First-principles data

Within DFT-r2SCAN, In2Ga3BAl2P8 in #6 is found to have a conventional cell volume of 326.3 Å³ and a number of atoms in the cell of 16. Within rigid-ion Morse (force field), cubic Sc2O3 is found to have a unit cell volume (80 atoms) of 962.9 Å³. Within r2SCAN+U, Na4Y3VO8 in #12 is found to have a volume of the conventional unit cell (Z = 2) of 415.0 Å³. Within PET-OMat-S (machine-learned potential), Al4P3As in #38 is found to have a volume of the unit cell of 344.1 Å³, a number of atoms in the cell of 16 and a volume per atom of 21.51 Å³. Within DFT-r2SCAN, Ta2MoLi in #225 is found to have a cell volume of 259.8 Å³, a number of atoms in the cell of 16 and a volume per atom of 16.24 Å³. Within DFT-r2SCAN, BePdS2 in #115 is found to have a unit cell volume of 265.4 Å³, a number of formula units Z of 4 and a volume per atom of 16.59 Å³. Within EAM (force field), TaW7 in #115 is found to have a conventional cell volume (Z = 1) of 134.5 Å³. Within DFT-r2SCAN, Cu5S4 in P3m1 is found to have a unit cell volume (9 atoms) of 147.7 Å³. Ba4MnCuSi6 in #42 was studied in DFT-HSE06 (remark: not the ground state), where its cell volume V equals 1254 Å³ and its number of atoms in the cell equals 48. Within PET-OMat-S (machine-learned potential), Ca2Cu2Ge2C in #12 is found to have a conventional cell volume (14 atoms) of 250.6 Å³. Within optB88-vdW, TiCu3S4 in #215 is found to have a cell volume V of 164.4 Å³ and a number of formula units Z of 1. Within DFT-HSE06, Sc6AgAuIn4 in #139 is found to have a unit cell volume (24 atoms) of 518.6 Å³.